Computed values

Crystal & Space group & System & Method & Remark & Result \\
\hline
PdGe$_2$ & Cmce, No. 64 & in the CoGe$_2$ lattice & PBEsol & - & mean distance to the closest neighbouring atom 2.399 Å; mean Pd-site bond distance (CN = 9) 2.469 Å \\
YCoGe & P6$_3$/mmc, No. 194 & in the UCoGe lattice & PBEsol & - & mean distance to the closest neighbouring atom 2.631 Å; mean Y-site bond distance (CN = 14) 2.892 Å \\
In$_2$Ga$_4$PSb$_5$ & P3m1, No. 156 & in the In$_2$Ga$_4$PAs$_5$ lattice & r2SCAN & - & mean distance to the closest neighbouring atom 2.459 Å; mean Sb-site bond distance (CN = 4) 2.526 Å \\
SrHg$_2$Ga$_2$ & P4/nmm, No. 129 & in the SrAu$_2$Ga$_2$ lattice & r2SCAN & - & mean distance to the closest neighbouring atom 2.737 Å; average distance from the Hg site to the atoms in its nearest-neighbour shell 2.629 Å \\
1T-PtS$_2$ & P$\bar{3}$m1, No. 164 & strained +3.38% in shear between [1$\bar{1}$00] and [0001] & HSE06+D3 & - & mean distance to the closest neighbouring atom 2.369 Å; minimum first-shell coordination distance d$_{min}$ of S 2.369 Å; d$_{max}$ from S to its first coordination shell 2.373 Å \\
NiYb(010) surface & Pnma, No. 62 & 7.8 Å slab & PBEsol & - & mean distance to the closest neighbouring atom 2.533 Å; film thickness (nucleus to nucleus) 5.888 Å; minimum interatomic distance 2.275 Å \\
C7H4Br2O & P21 & on the lattice of C7H4Cl2O & HSE06+D3 & - & mean distance to the closest neighbouring atom 1.273 Å; average distance from the Br site to the atoms in its nearest-neighbour shell 1.874 Å \\
Ti$_4$CrMoPt$_2$ & P4/mmm, No. 123 & in the Ti$_4$CrMoCo$_2$ lattice & r2SCAN & - & mean distance to the closest neighbouring atom 2.627 Å; mean Pt-site bond distance (CN = 8) 2.701 Å \\
InGa5P2Sb4 & P3m1 & +1.5% biaxial strain in the (0001) plane, other dimensions held & r2SCAN & - & mean distance to the closest neighbouring atom 2.560 Å; minimum first-shell coordination distance d$_{min}$ of P 2.384 Å; d$_{max}$ from P to its first coordination shell 2.563 Å \\
NaBaAgGeSe$_4$ & I$\bar{4}$, No. 82 & in the NaBaAgSnSe$_4$ lattice & r2SCAN & - & mean distance to the closest neighbouring atom 2.628 Å; mean Ge-site bond distance (CN = 4) 2.381 Å \\
LuSe$_2$ & Pmmn, No. 59 & +3% strain along [100], no Poisson relaxation & PBEsol & doubtful: the cells may differ in a second way, such as a distortion that only some of them made, so their differences needn't come from the stated change & mean distance to the closest neighbouring atom 2.799 Å; minimum first-shell coordination distance d$_{min}$ of Lu 2.866 Å; d$_{max}$ from Lu to its first coordination shell 3.060 Å \\
SrCa$_2$Zn$_3$(110) surface & P4/mmm, No. 123 & 10.4 Å slab & r2SCAN & - & mean distance to the closest neighbouring atom 3.055 Å; film thickness (nucleus to nucleus) 8.444 Å; minimum interatomic distance 3.001 Å \\
FeVF$_6$ & Fm$\bar{3}$m, No. 225 & in the FeNbF$_6$ lattice & r2SCAN & - & mean distance to the closest neighbouring atom 1.992 Å; mean V-site bond distance (CN = 6) 1.990 Å \\